DFT results

With r2SCAN, we obtain for SnCdCu2Se3Te (#8) (-1% biaxial strain parallel to (010)) a lattice parameter a of 8.347 Å, a lattice parameter b of 8.480 Å, a c of 7.110 Å, a crystallographic density D_x of 5.853 g cm⁻³, an average nearest-neighbor distance of 2.485 Å and a shortest Sn nearest-neighbour distance of 2.581 Å.
With r2SCAN with HSE06 band edges, we obtain for a Tb self-interstitial in TbPO4 (#141) (remark: 4f levels left out) a trap level E_t − E_v (3+/1+) of 3.99 eV, a trap depth E_c − E_t (3+/1+) of 3.89 eV, a trap level E_t − E_v (1+/1-) of 5.30 eV, a trap depth E_c − E_t (1+/1-) of 2.58 eV and a trap level E_t − E_v (1-/3-) of 6.37 eV.
Calculations on VTiSi (#62) with r2SCAN yield a real relative permittivity (n² − k²) at 633 nm of 1.9 and an imaginary part of the relative permittivity at 633 nm of 21.
With r2SCAN+rVV10, we obtain for RaAsH (R3m) a m* of holes parallel to the (001) plane of 0.50 m_0 and a c-axis hole mass m_h,c of 0.58 m_0.
With r2SCAN, we obtain for Sc2TeO6 (#150) a convex hull distance ΔE_hull of 0.0 meV atom⁻¹, a cohesive energy E_c of 5.74 eV/atom, a crystallographic density D_x of 4.88 g cm⁻³ and an energy of formation including the spin-orbit interaction of -2.689 eV/atom.
With RPBE, we obtain for the (101) surface of Ag3Cd2ScSn12Te18 (P2/m) a DFT (RPBE) adsorption energy for H* of 0.50 eV, a RPBE E_ad(CO) of -0.26 eV and an E_ads(H) − E_ads(CO) (RPBE) of 0.76 eV.
With r2SCAN, we obtain for EuBaNaSi3O9 (#19) an effective valence band density of states (300 K) of 9.7e+20 cm^-3, a splitting between the top valence band and the next same-spin band of 0.00 eV and an absolute energy difference between the majority- and minority-spin VBMs of 0.58 eV.
With r2SCAN+rVV10, we obtain for BiCa4SbN (#107) an average atomic basin volume of calcium from Bader analysis of 14.5 Å3, an average atomic basin volume of bismuth from Bader analysis of 53.6 Å3, an average atomic basin volume of antimony from Bader analysis of 52.8 Å3 and an average atomic basin volume of nitrogen from Bader analysis of 19.0 Å3.
With r2SCAN+rVV10, we obtain for the interface between Ni(111) and Zr-terminated SrZrO3(010) (remark: this method failed a lab check: a work of adhesion's change between two substrates) a separation work of 1.53 J/m^2, an adhesion work (no more than twice the surface energy of the metal) of 1.53 J/m^2 and a contact angle of 112 °.
Calculations on V2W7 (P-3m1) with r2SCAN (remark: metallic, and in good metals electrons carry most of the heat) yield a Pugh ratio (K/G) of 2.23, a v_l of 5.29 km s⁻¹, a shear sound velocity of 2.80 km s⁻¹, an average speed of sound of 3.13 km s⁻¹, a θ_D of 375 K and a κ_min of 0.98 W/(m K).
Calculations on AlZn4Ag3La2 (#115) with r2SCAN yield a mean atomic volume of 21 Å³/atom.
With r2SCAN, we obtain for AuHf3C2 (#194) a mean atomic volume of 15 Å³/atom.
Calculations on Tl2SeBr2Cl4 (#87) with r2SCAN+rVV10 yield an elastic stiffness constant C16 of -0.4 GPa.
Calculations on an O substitutional on C complexed with a P substitutional on C in 4H-SiC with r2SCAN yield a metastable trap level E_t − E_v (3+/2+) of 1.00 eV and a metastable trap level E_t − E_v (2+/1+) of 0.75 eV.
Calculations on Ba2ZnAsBi (#11) ((010) in-plane biaxial strain of -3%, no out-of-plane cell relaxation) with PBEsol yield a strain energy of 12.98 meV atom⁻¹ and a mean in-plane stress (negative in compression) of -2.026 GPa.
With r2SCAN+rVV10, we obtain for SO2Cl2 (Fdd2) a closest S–O contact distance of 1.42 Å and a closest S–Cl contact distance of 2.01 Å.
With r2SCAN, we obtain for Er2WO6 (P2/c) (remark: 4f levels left out) a convex hull distance ΔE_hull of 0.0 meV atom⁻¹, a crystallographic density D_x of 9.38 g cm⁻³ and an energy of formation including the spin-orbit interaction of -3.350 eV/atom.
Calculations on hole-type charge carriers in perovskite InBiO3 (#33) with r2SCAN with spin–orbit coupling yield a thermopower at 900 K for a doping level of 1e+18 cm⁻³ of 840 μV/K, a thermopower at 900 K for a doping level of 1e+19 cm⁻³ of 642 μV/K, a thermopower at 900 K for a doping level of 1e+20 cm⁻³ of 443 μV/K and a thermopower at 900 K for a doping level of 1e+21 cm⁻³ of 243 μV/K.
Calculations on CaBaTe2 (#166) with optB88-vdW yield a ΔE_f of -1.9 eV/atom.
Calculations on Bi2Pd2ZrMg (#122) (T = 600 K) with r2SCAN (remark: metallic, and in good metals electrons carry most of the heat; the lattice part leaves out scattering by electrons, so may be too high) yield a κ_L along a in a single 100 nm grain of 1.6 W/(m K), a lattice thermal conductivity along the b axis within a single 100 nm grain of 1.6 W/(m K) and a phonon thermal conductivity in the c direction inside one 100 nm grain of 1.6 W/(m K).
Calculations on Sn4Rh4Sr3 (#217) with r2SCAN yield an average atomic basin volume of strontium from Bader analysis of 20.4 Å3, an average atomic basin volume of rhodium from Bader analysis of 23.1 Å3 and an average atomic basin volume of tin from Bader analysis of 28.3 Å3.
Calculations on Al2HgCaBr8 (#148) with HSE06 yield a computed E_gap of 3.8 eV.
With r2SCAN+U shifted to the HSE06 gap, we obtain for CoSb2O4 (#84) a threshold energy for direct absorption of 1 per micrometer of 3.31 eV, a computed onset energy in excess of the band gap E_g of 0.31 eV, a threshold energy for direct absorption of 10 per micrometer of 4.06 eV, an α_dir(589 nm) of 0.00 per μm and a theoretical maximum power conversion efficiency of a 0.5 μm thick solar cell from direct absorption of 1.9 %.
With r2SCAN+rVV10, we obtain for BiBa4OTe (#63) a hyperbolic bandwidth of 0.00 eV and an average interband contribution to Im(ε) in the 800–2500 nm range of 4.4.
Calculations on CuIr2Hf (#123) with RPA@r2SCAN yield a ΔE_f of -0.6 eV/atom.
With r2SCAN, we obtain for NdLiP4N8 (#62) an rms displacement of Li along the a axis at 298 K of 0.098 Å, a b-axis RMS displacement of Li at 298 K of 0.093 Å, a square root of the c-axis mean-square displacement (MSD) of Li at 298 K of 0.092 Å, an rms displacement of Nd along the a axis at 298 K of 0.069 Å, a b-axis RMS displacement of Nd at 298 K of 0.069 Å and a square root of the c-axis mean-square displacement (MSD) of Nd at 298 K of 0.065 Å.
Calculations on Hf2SrN3 (#164) (spin-orbit: if heavy) with the bands' velocities (r2SCAN, with PBEsol's spin-orbit correction) yield a plasma energy ħω_p calculated with r2SCAN, including any SOC shift of 4.84 eV.
With r2SCAN, we obtain for CuAl(010) (#11) (thickness t = 10.0 Å) a WF of 4.7 eV.
With rev-vdW-DF2, we obtain for a 2D form of PbAt2 (bilayer, 180° twist, At on top of Pb) a conduction band minimum below the vacuum level of 4.1 eV.
Calculations on Ir6Mn2B (#225) with r2SCAN yield a net magnetic moment μ of 0.0 μ_B/atom.
When unstrained ZrBaO3 (Pm-3m) is measured, the electronic permittivity is 4. Calculations on cubic perovskite ZrBaO3 ([110]–[001] shear strain: +4.5%) with PBEsol yield a lowest q = 0 optical phonon frequency ν_opt (minus sign if imaginary) of 67.35 1/cm, an orientationally averaged electronic relative permittivity ε_r,∞ of 4.944 and an isotropically averaged refractive index n(λ → ∞) of 2.224.
With r2SCAN+rVV10, we obtain for Ba3SrAu2 (C2/m) a computed E_gap of 0.0 eV.